crystal, space group, functional, remark, result
Sr8Mn7TaSe8O48, "C2, No. 5", r2SCAN+U, -, calculated density 4.83 g cm⁻³; energy relative to the most stable decomposition products 108 meV/atom
ZnScO2, "Pc, No. 7", DFT-r2SCAN, -, calculated density 4.72 g cm⁻³; crystal binding energy relative to isolated atoms 5.53 eV atom⁻¹; DOS at the Fermi level 0.053 per eV per atom
melt-quenched amorphous scandium aluminum hafnium strontium oxynitride (Sc0.28Al0.25Hf0.25Sr0.22O1.01N0.337), -, r2SCAN+rVV10, a learned potential made the glass, mass density (ρ) 5.410 g cm⁻³; E-modulus 116.709 GPa; avg. CN of cations 5.438; avg. bond length 2.187 Å; ΔEf -2.987 eV atom⁻¹
amorphous Hf72Al20La8 oxide, -, r2SCAN+rVV10, a learned potential made the glass, mass density (ρ) 8.196 g cm⁻³; E-modulus 145.770 GPa; avg. CN of cations 6.080; avg. bond length 2.105 Å; ΔEf -3.642 eV atom⁻¹